Calculated properties

compound, symmetry, case, functional, remark, result
LaCoNiAs2, I-4m2, -3% uniaxial strain along [001], DFT-PBEsol, -, DOS within ~0.2 eV of E_F 0.849 states/eV per atom; degree of spin polarisation around E_F -38.18 %; largest local spin magnetic moment μ_spin 0.409 μ_B; ΔE vs. the undeformed cell 3.603 meV per atom; σ_uniaxial (tensile > 0) -2.637 GPa
VNb, Fd-3m, on the lattice of TaNb, DFT (LDA), -, DOS within ~0.2 eV of E_F 1.901 states/eV per atom; average electron speed at the Fermi level 3.572 10⁵ m/s
MgPt2Al, No. 123, on the lattice of MgAu2Al, DFT (r2SCAN), -, DOS within ~0.2 eV of E_F 0.437 states/eV per atom; average electron speed at the Fermi level 7.342 10⁵ m/s
LaTeSe2O, No. 129, +1.5% biaxial strain in the (001) plane, hybrid DFT (HSE06), -, DOS within ~0.2 eV of E_F 0.135 states/eV per atom
Ba2PtPdSn4, No. 38, -, MS-B86bl, -, DOS within ~0.2 eV of E_F 0.366 states/eV per atom
WPd2Ni2, No. 12, -, DFT (r2SCAN), -, DOS within ~0.2 eV of E_F 0.755 states/eV per atom
ScNi4In, Cmmm, -, HSE03, -, DOS within ~0.2 eV of E_F 0.531 states/eV per atom
FeB, No. 187, +1.5% uniaxial strain along [1-100], DFT (LDA), -, DOS within ~0.2 eV of E_F 0.445 states/eV per atom; average electron speed at the Fermi level 3.619 10⁵ m/s; ΔE vs. the undeformed cell 2.116 meV per atom; σ_uniaxial (tensile > 0) 5.814 GPa
Sr6Pt2Au(11-20), No. 162, 14.8 Å film, DFT (r2SCAN), doubtful, DOS within ~0.2 eV of E_F 0.484 states/eV per atom
Hf4Se3Te5, -, sheet, rev-vdW-DF2, -, DOS within ~0.2 eV of E_F 0.201 states/eV per atom
W5Mn3, I4/mmm, -, DFT-PBEsol, doubtful, DOS within ~0.2 eV of E_F 1.044 states/eV per atom; degree of spin polarisation around E_F 17.95 %; G_H 110.5 GPa; Hill Young's modulus E_H 294.8 GPa; C11 447.4 GPa; C12 213.2 GPa
NbIrCoAl, P42/mmc, -, SCAN, -, DOS within ~0.2 eV of E_F 0.277 states/eV per atom; degree of spin polarisation around E_F 58.24 %; largest local spin magnetic moment μ_spin 1.699 μ_B
Y3Ru2Zn4, No. 12, -, vdW-DF3-opt1, -, DOS within ~0.2 eV of E_F 0.593 states/eV per atom
HfZr, No. 187, -, WC, -, DOS within ~0.2 eV of E_F 0.983 states/eV per atom; average electron speed at the Fermi level 3.002 10⁵ m/s
Hf2Pd2Au(110), No. 63, 9.3 Å film, DFT-PBEsol, -, DOS within ~0.2 eV of E_F 0.644 states/eV per atom
GdAu2Li, No. 225, -, hybrid DFT (HSE06), -, DOS within ~0.2 eV of E_F 0.515 states/eV per atom; degree of spin polarisation around E_F 11.39 %; C11 83.98 GPa; C12 62.61 GPa; C44 -10.66 GPa; largest local spin magnetic moment μ_spin 7.177 μ_B